Task: estimate the r2SCAN+rVV10 result for CaAu2 (P6/mmm).
Answer: magnetic moment 0.00 μB per formula unit

Q: What does r2SCAN+rVV10 give for Zn3InBi3 (P-1)?
A: The magnetic moment is 0.00 μB per formula unit.

Q: What does r2SCAN+U give for CuMg₁₄CdO₁₆ (No. 47)?
A: The magnetic moment is 0.00 μB per formula unit.

Task: estimate the r2SCAN result for Cs₂Li₄Te₃ (No. 139).
Answer: magnetic moment 0.00 μB per formula unit

Task: estimate the r2SCAN+rVV10 result for K₅(O₂)Br₃ (No. 54).
Answer: magnetic moment 0.00 μB per formula unit

Q: What does r2SCAN+U give for YAg₈Mn₇F₄₈ (No. 1) (remark: the magnetic order is undecided)?
A: The magnetic moment is 12.00 μB per formula unit.

Task: estimate the r2SCAN result for quadruple perovskite TmCu₃Fe₄O₁₂ (remark: 4f moments left out).
Answer: magnetic moment 13.99 μB per formula unit

Q: What does r2SCAN give for Ca5Sn3 (I4/mcm)?
A: The magnetic moment is 0.00 μB per formula unit.

Q: What does r2SCAN+U give for KMnF3 (Imma)?
A: The magnetic moment is 0.00 μB per formula unit.

Q: What does r2SCAN+rVV10 give for Ga2SbSe2 (R-3m)?
A: The magnetic moment is 0.00 μB per formula unit.

Task: estimate the r2SCAN result for Y₃ZnGa₂ (No. 63).
Answer: magnetic moment 0.93 μB per formula unit

Task: estimate the r2SCAN+rVV10 result for Rb5S4F (I4/mcm).
Answer: magnetic moment 0.00 μB per formula unit

Task: estimate the r2SCAN result for Th₅Ge₃ (No. 193).
Answer: magnetic moment 0.00 μB per formula unit

Task: estimate the r2SCAN+rVV10 result for C₁₈H₁₂N₂NiO₄ (No. 12).
Answer: magnetic moment 0.00 μB per formula unit

Task: estimate the r2SCAN result for LuZnPO (P4/nmm).
Answer: magnetic moment 0.00 μB per formula unit

Q: What does r2SCAN give for TbCd₃ (No. 194) (remark: 4f moments left out)?
A: The magnetic moment is 0.00 μB per formula unit.

Q: What does r2SCAN+rVV10 give for Ba4BiSe3 (Pm-3m)?
A: The magnetic moment is 0.87 μB per formula unit.

Task: estimate the r2SCAN-L result for Ge2MnReO6 (Fm-3m) (remark: doubtful; another spin order may be lower).
Answer: magnetic moment 0.97 μB per formula unit

Q: What does PBE give for VPtS₂Se₂ (No. 156) (remark: another spin order may be lower)?
A: The magnetic moment is 1.11 μB per formula unit.

Q: What does HSEsol give for Mg₈Cd₇ZnTe₄Se₁₂ (No. 1)?
A: The magnetic moment is 0.00 μB per formula unit.

Q: What does r2SCAN give for LuAl₄C₃N (No. 156)?
A: The magnetic moment is 0.00 μB per formula unit.

Q: What does HSE06 give for ZnGa₂ZrN₄ (No. 156)?
A: The magnetic moment is 0.00 μB per formula unit.

Q: What does r2SCAN give for TiCr₂Ni₉ (No. 123)?
A: The magnetic moment is 4.61 μB per formula unit.

Task: estimate the r2SCANh result for MoCd₇Sn₈Sb₈As₈ (No. 1).
Answer: magnetic moment 0.00 μB per formula unit